First-principles data

| formula | space group | system | functional | remark | result |
|---|---|---|---|---|---|
| rhombohedral FeSb3(PO4)6 | R3, #146 | - | r2SCAN+U and HSE06 | - | band center of the strongest IR absorption 1016 cm-1; integrated molar absorption coefficient of the strongest IR band 5825 km/mol; total integrated IR intensity 31204 km/mol; largest ωLO among the polar modes 1284 cm-1 |
| La2IrIn8 | P4/mmm | - | r²SCAN | - | Drude plasma frequency 4.5 eV; ⟨v_F²⟩^(1/2) 0.73 ×10⁶ m/s; N(EF) for both spins 0.38 per eV per atom; total e–ph coupling constant 0.39; λtr 0.40; median phonon energy weighted by α_tr²F(ω)/ω 9.7 meV |
| orthorhombic BaSbO2Cl | Cmcm, #63 | T = 600 K | r²SCAN | - | 100 × F_cubic/F_harmonic at classical thermal displacements 23; percentage contribution of four-phonon processes to the scattering of heat-carrying phonons 13; percentage of lattice thermal conductivity from wave-like tunnelling 10 |
| triclinic US2O9 | P-1, #2 | - | r²SCAN | - | elastic stiffness C45 -5.4 GPa; elastic stiffness C46 5.2 GPa; elastic stiffness C56 -4.1 GPa |
| LaCr3O6 | C2/m | temperature: 600 | r2SCAN+U | - | four-phonon contribution to the total scattering rate of heat-carrying phonons at 600 K (BTE, r2SCAN+U) 6.5 %; thermal-conductivity-weighted median phonon mean free path Λ50 at 600 K (Boltzmann transport, r2SCAN with Hubbard U) 11.0 nm |
| monoclinic NaHIBr | Cm, #8 | - | r2SCAN+rVV10 | - | bromine electric field gradient (Vzz) 30.0 ×10²¹ V/m²; asymmetry parameter of the electric field gradient at Br 0.08; absolute value of eQV_zz/h at the bromine nucleus 224 MHz; highest NQR transition frequency for Br 112 MHz |
| orthorhombic ordered Hg0.2Zn0.8S0.6Se0.4 | Imm2, #44 | - | r2SCAN+SOC | doubtful: it includes the strain energy of another functional's geometry | formation enthalpy -0.77 eV atom⁻¹ |
| K2NiF4-type Rb2MgF4 | I4/mmm, #139 | - | GGA-PBEsol | - | lowest zone-centre optic mode frequency (negative when imaginary) 79.64 cm-1 |
| tetragonal intermetallic CuAu6In | P4/mmm, #123 | - | r²SCAN | - | formation enthalpy -0.07 eV atom⁻¹ |
| zinc-blende ZnS | - | - | r2SCAN with the gap of HSE06, with independent particles | - | largest principal refractive index at 1550 nm 2.30 |
| monoclinic Ba2B4Se13 | P2_1/c, #14 | O-for-Se substitution, Wyckoff 4e, fractional coordinates (0.09, 0.12, 0.49), defect formation energy minimized over allowed chemical potentials | r2SCAN with HSE06 band edges | further charges may be stable | defect formation energy at mid-gap 0.98 eV |
| tetragonal potassium radium bismuth oxide (KRaBiO4) | I4mm, #107 | - | r²SCAN | - | 3p-projected electron count per K site in the occupied bands 6.0; centre of gravity of the occupied K 3p states with respect to the top of the valence band -11.81 eV; 6s-projected electron count per Bi site in the occupied bands 1.0; centre of gravity of the occupied Bi 6s states with respect to the top of the valence band -8.38 eV; 6p-projected electron count per Bi site in the occupied bands 1.1; centre of gravity of the occupied Bi 6p states with respect to the top of the valence band -3.48 eV |
| trigonal NaAg3PbNiO6 | P312, #149 | temperature: 300 | Boltzmann equation in PET-MAD, on a structure that the potential relaxed and DFT didn't | - | coherence (tunnelling) conductivity normalised to total κL at 300 K (BTE, MLIP force constants) 4.27 %; proportion of heat-carrying phonon scattering due to 4-phonon interactions at 300 K (Peierls-Boltzmann equation, machine-learning force field) 7.2 %; phonon mean free path at 50% cumulative lattice thermal conductivity at 300 K (BTE, machine-learning potential) 20.4 nm; BTE-calculated a-axis lattice thermal conductivity κL at T = 300 K using a machine learning potential (MLP) 3.75 W m⁻¹ K⁻¹; κ_lat along the b axis at 300 K from the phonon Boltzmann equation with a machine-learned potential 3.75 W m⁻¹ K⁻¹; lattice thermal conductivity along [001] at 300 K obtained by solving the BTE with MLIP force constants 5.46 W m⁻¹ K⁻¹ |
| a-Si25As7Sb10Se58 (at.%) | - | - | r2SCAN+rVV10 | a learned potential made the glass | specific heat capacity in the harmonic approximation at 100 K 0.215 J/g·K; specific heat capacity in the harmonic approximation at 150 K 0.263 J/g·K; specific heat capacity in the harmonic approximation at 200 K 0.292 J/g·K; specific heat capacity in the harmonic approximation at 250 K 0.310 J/g·K; specific heat capacity in the harmonic approximation at 300 K 0.322 J/g·K; specific heat capacity in the harmonic approximation at 400 K 0.335 J/g·K |
| orthorhombic intermetallic IrSn4 (001) | Ccce, #68 | terminated by 2 Sn, with Ir beneath | r²SCAN | - | surface energy γ 0.96 J/m² |
| tetragonal intermetallic Zr2Pt2GaBi | I-42d, #122 | - | PET-OMAD-S (machine-learned potential) | - | lowest zone-centre optic mode frequency (negative when imaginary) 82.65 cm-1 |